monoclinic CuFeBr₂Cl₂ [C2] was studied in r2SCAN+U+rVV10 shifted to the HSE06 gap, where its n(589 nm) at 18° from c equals 2.86, its refractive index (589 nm, nearly ⊥ bc plane) equals 3.22 and its n (λ = 589 nm, E at 16° to b) equals 4.27. cubic MgInCr₄Se₈ [F4̄3m] was studied in r2SCAN, where its total magnetic moment per atom equals 0.91 Bohr magnetons per atom. Within r2SCAN, Pd4Au4In [I4/mmm] is found to have a L* (CIELAB colour) of 79, an a* of 2, a color parameter b* of 6 and a CIE 1976 a,b chroma of 7. tetragonal CeCu₂Si₂ [I4/mmm] was studied in r2SCAN, where its absorption cross section per particle volume (C_abs/V) for a small sphere immersed in water, 400 to 700 nm equals 15 μm²/μm³ and its absorption cross section per particle volume (C_abs/V) for a small sphere immersed in water, 700 to 1350 nm equals 5.5 μm²/μm³. The (110) surface of monoclinic Li₄Hg₂Al₂SiS₉ [C2] was studied in r2SCAN (remark: may be polar), where its surface energy equals 0.51 J/m². Within r2SCAN+rVV10, rhombohedral CaLaRh [R3̄m] is found to have a bulk elastic modulus of 29 GPa. Within r2SCAN+rVV10, In(101) on YAlO3(100) (orthorhombic perovskite structure) is found to have a vertical distance across the interface of 2.39 Å. VCrPt4 [Pmmm] (+1.5% uniaxial strain along [010]) was studied in PBEsol, where its volume per atom equals 14.0 Å^3/atom. triclinic La₅C₂I₉ [P1̄] was studied in r2SCAN+rVV10 shifted to the HSE06 gap, where its refractive index n at 29° from [100] (λ = 589 nm) equals 2.55, its n(589 nm) at 37° from c equals 2.71 and its n (λ = 589 nm, E at 27° to b) equals 3.11. Within r2SCAN, tetragonal Ta₄CuGa [I422] (remark: metallic, and in good metals electrons carry most of the heat) is found to have an electronic heat conductivity λe at 300 K by the Wiedemann–Franz–Lorenz law of 12 W/(m K), a ratio of bulk to shear moduli (K/G) of 1.82, a compressional wave velocity of 5.00 km s⁻¹, a transverse acoustic velocity of 2.82 km s⁻¹, an average sound speed v_avg of 3.13 km s⁻¹, a Debye characteristic temperature of 368 K and a minimum phonon thermal conductivity of 0.92 W/(m K). Within r2SCAN+rVV10, NiTe [P4/nmm] is found to have a total magnetic moment per atom of 0.00 Bohr magnetons per atom. Within r2SCAN, rhombohedral SrTh(CN₂)₃ [R3] is found to have a basal-plane hole effective mass of 3.4 m_e and an effective hole mass along the crystallographic c axis of 0.85 m_e. Within r2SCAN+U shifted to the HSE06 gap, MgMnF4 [Cmmm] is found to have a photon energy at which the direct absorption coefficient reaches 1 μm⁻¹ of 6.53 eV, a calculated onset energy in excess of the band gap Eg of 1.42 eV, a photon energy at which the direct absorption coefficient reaches 10 μm⁻¹ of 9.17 eV, a linear absorption coefficient (direct transitions, 589 nm) of 0.00 per μm and an ideal solar cell efficiency for a 0.5 μm thick absorber with direct absorption only of 0.0 %. La2InN [Cmcm] was studied in r2SCAN, where its free-carrier plasma frequency equals 3.14 eV, its √⟨v_F²⟩ equals 4.03 ×10⁵ m/s, its electrical resistivity times electron MFP equals 21.1 ×10⁻¹⁶ Ω m², its min. plasma freq. equals 1.89 eV, its Drude plasma energy (maximum over directions) equals 3.88 eV and its best-axis ρλ equals 14.1 ×10⁻¹⁶ Ω m². rhombohedral InSiTe [R3̄m] was studied in HSE06, where its calculated band gap equals 0.91 eV. The (102) surface of tetragonal Cr₃Mn₂ [I4/mmm] was studied in r2SCAN+rVV10, where its surface energy equals 2.43 J/m². triclinic Ag₁₀Si₃S₁₁ [P1̄] was studied in r2SCAN, where its electron band mass equals 0.30 m_e. The (105) surface of tetragonal Ta₉Ir₈AuGa₂Si₇ [I4̄m2] was studied in r2SCAN (remark: may be polar), where its surface energy equals 2.54 J/m². rhombohedral ordered Ba₀.₅Ca₀.₅RuO₄ [R3̄] was studied in r2SCAN, where its basal-plane hole effective mass equals 9.2 m_e. tetragonal Sr₂PtZnN [P4/mmm] was studied in rev-vdW-DF2, where its ΔHf equals -0.53 eV per atom. a-Si₀.₈₆Al₀.₀₈Ti₀.₀₆OxNy (N/(N+O) = 0.29) was studied in HSE06 (remark: a learned potential made the glass), where its calculated bandgap with tail states equals 3.375 eV. La4AgGa2 [R-3m] was studied in r2SCAN, where its free-carrier plasma frequency equals 2.30 eV, its √⟨v_F²⟩ equals 2.42 ×10⁵ m/s, its electrical resistivity times electron MFP equals 24.6 ×10⁻¹⁶ Ω m², its min. plasma freq. equals 2.19 eV, its Drude plasma energy (maximum over directions) equals 2.35 eV and its best-axis ρλ equals 23.1 ×10⁻¹⁶ Ω m². trigonal TaNb₂Fe₈Al [P3m1] was studied in r2SCAN, where its total magnetic moment per atom equals 1.33 Bohr magnetons per atom. The (010) surface of wurtzite-stannite Cu₂HgGeS₄ (top layer 2 S, then 2 Cu, from the bulk band edges) was studied in HSE06, where its surface ionisation energy equals 5.75 eV.